DFT results

Q: What does r2SCAN meta-GGA give for the calcium magnesium selenide CaMgSe2 in R-3m, No. 166?
A: The EFG tensor eigenvalue Vzz for Ca is -0.28 ×10²¹ V/m², the EFG asymmetry parameter η at the Ca site is 0.00, the magnitude of the Ca quadrupole coupling constant is 0.274 MHz, the highest NQR transition frequency for Ca is 0.059 MHz, the EFG tensor eigenvalue Vzz for Mg is 0.143 ×10²¹ V/m² and the EFG asymmetry parameter η at the Mg site is 0.00.

Task: estimate the r2SCAN meta-GGA result for a (0001) slab of Sc-Pt-Zn compound Sc4Pt3Zn in R-3m, No. 166 (top layer half a layer of Zn, then Sc).
Answer: Zn surface-atom displacement along the outward normal, referenced to the slab center -0.23 angstrom

Q: What does r2SCAN meta-GGA give for ordered Mg0.375Hg0.125Zn0.5Te in P3m1, No. 156?
A: The lowest Γ-point phonon frequency excluding acoustic modes (imaginary reported as negative) is 15.58 cm⁻¹, the Tr(κL)/3 at 300 K is 3.122 W/m·K, the lattice thermal conductivity κ⊥ (normal to c) at 300 K is 3.915 W/m·K, the lattice thermal conductivity in the c direction at 300 K is 1.537 W/m·K and the average κL at 300 K (isotopically pure) is 3.220 W/m·K.

Q: What does DFT (PBEsol) give for the strontium lead molybdenum oxide SrPbMo2O8 in I-4, No. 82?
A: The direction-averaged optical dielectric constant is 4.589, the Tr(κL)/3 at 300 K is 1.598 W/m·K, the lattice thermal conductivity κ⊥ (normal to c) at 300 K is 1.666 W/m·K, the lattice thermal conductivity in the c direction at 300 K is 1.462 W/m·K, the average κL at 300 K (isotopically pure) is 1.603 W/m·K and the n_avg (long-wavelength limit, mean over directions) is 2.142.

Task: estimate the r2SCAN meta-GGA result for ScNiGa2 in Cmcm.
Answer: ħω_p (r²SCAN) 4.14 eV, r2SCAN resistivity of a square wire of width 8 nm at 300 K 24.9 uOhm cm, phonon contribution to the resistivity at 77 K (Ziman formula, r2SCAN meta-GGA) 2.80 uOhm cm, Drude relaxation time at 300 K (r2SCAN) 14.6 fs, r2SCAN phonon-limited TCR at 300 K 0.367 % per K and resistivity anisotropy ρ_max/ρ_min 1.76

Q: What does r2SCAN meta-GGA give for Ba3Pb2B3O9Br in C2221, No. 20 (remark: signs depend on the cell's orientation)?
A: The d14 coefficient for second-harmonic generation is 1.18 pm/V.

Q: What does r2SCAN meta-GGA give for a (10-10) slab of Ti-Pd-In compound TiPdIn in P-62m, No. 189 (d_slab = 4.4 Å)?
A: The density of states N(E) averaged over approximately EF ± 0.2 eV is 0.724 states/eV per atom, the degree of spin polarisation around EF is 68.96 % and the largest on-site spin moment is 0.701 μ_B.

Q: What does r2SCAN+rVV10 shifted to the HSE06 gap give for Tl2MnSnTe4 in I-42m?
A: The refractive index n (λ → ∞) is 3.43, the high-frequency dielectric constant ε∞ is 11.8, the refractive index at 589 nm is 4.07, the double refraction at long wavelengths is 0.217, the optical birefringence at 589 nm is 0.240 and the direct absorption onset at α = 1 μm⁻¹ is 1.31 eV.

Task: estimate the r2SCAN meta-GGA result for the Zr-V-Al compound ZrV2Al4 in I4/mmm, No. 139.
Answer: Fermi-level DOS projected onto Zr 4d orbitals (per eV per Zr atom) 0.75, Fermi-level DOS projected onto V 3d orbitals (per eV per V atom) 0.31 and Fermi-level DOS projected onto Al 3p orbitals (per eV per Al atom) 0.077

Q: What does PET-MAD-S 1.6 (machine-learned potential) give for the Mg-Sc-Al compound Mg3Sc4Al in P4/mmm, No. 123?
A: The elastic modulus C44 is 64.78 GPa, the Poisson's ratio (Hill) is 0.226, the polycrystalline P-wave velocity is 6.339 km/s, the vt (polycrystal) is 3.773 km/s and the elastic-constant Debye temperature TD is 442.5 K.

Task: estimate the r2SCAN meta-GGA result for Ba2YAuO6 in Fm-3m.
Answer: one-dimensional rms displacement of Ba atoms at 0 K 0.037 angstrom, one-dimensional rms displacement of Y atoms at 0 K 0.033 angstrom, one-dimensional rms displacement of Au atoms at 0 K 0.024 angstrom and one-dimensional rms displacement of O atoms at 0 K 0.062 angstrom

Q: What does r2SCAN meta-GGA give for Ag4MgF6 in P4/mnc?
A: The Bader volume averaged over Ag sites is 17.9 Å^3, the Bader volume averaged over Mg sites is 4.2 Å^3 and the Bader volume averaged over F sites is 12.8 Å^3.

Task: estimate the HSE06 hybrid DFT result for the Zr-Rh compound Zr8Rh in I4/mmm, No. 139.
Answer: density of states N(E) averaged over approximately EF ± 0.4 eV 1.131 states/eV per atom

Task: estimate the derived from DFT (r2SCAN) result for MgCN2 in R-3m, No. 166.
Answer: Eg (r2SCAN starting point of G0W0) 4.29 eV

Q: What does r2SCAN meta-GGA give for the calcium gold phosphide Ca2Au3P in Pmm2, No. 25?
A: The EFG tensor eigenvalue Vzz for P is -7.38 ×10²¹ V/m² and the EFG asymmetry parameter η at the P site is 0.24.

Q: What does r2SCAN meta-GGA give for Na2Er2B2TeO10 in P21/c (at 600 K)?
A: The phonon frequency below which 50% of the heat is carried for a grain size of 100 nm is 62 cm⁻¹ and the phonon frequency below which 90% of the heat is carried for a grain size of 100 nm is 409 cm⁻¹.

Q: What does r2SCAN meta-GGA give for the yttrium titanium molybdenum oxide Y2TiMoO8 in I-4, No. 82?
A: The energy above the ground-state hull is 0.0 meV per atom, the energy of cohesion is 6.70 eV per atom and the D_calc is 5.13 g/cc.

Task: estimate the r2SCAN with HSE06 band edges result for V3Ir on InP(001) (remark: this method failed its lab check).
Answer: barrier height ΦBn 0.13 eV and barrier height ΦBp 1.20 eV

Task: estimate the r2SCAN meta-GGA result for Pd5Pt4 in I4/mmm.
Answer: perceptual lightness L* 91, a* coordinate in CIELAB color space -1, CIELAB b* 6 and metric chroma C*ab 6

Task: estimate the r2SCAN+rVV10 shifted to the HSE06 gap result for the manganese niobium telluride Mn2NbTe3 in P21/m, No. 11.
Answer: n (λ = 589 nm, E at 20° to a) 3.34, refractive index along the b axis at 589 nm 3.75 and refractive index (589 nm, 35° from c) 4.89

Task: estimate the HSE06 hybrid DFT result for ordered InTe0.75Se0.25 in Pmn21, No. 31.
Answer: calculated band gap Eg 0.47 eV

Task: estimate the r2SCAN meta-GGA result for the nickel silicide Ni2Si in P-62m, No. 189.
Answer: E_form -0.53 eV per atom
Experimentally, Ni2Si (orthorhombic, Pnma) has a formation enthalpy of -34.1 kcal/mol (298 K).

Q: What does HSE06 hybrid DFT give for WGdO4I in C2/m, No. 12?
A: The calculated band gap Eg is 1.96 eV.

Task: estimate the r2SCAN meta-GGA result for a (10-10) film of Mg2Eu (about 11 Å thick, with Ca for the outermost Eu).
Answer: magnetic moment 1.30 μB/atom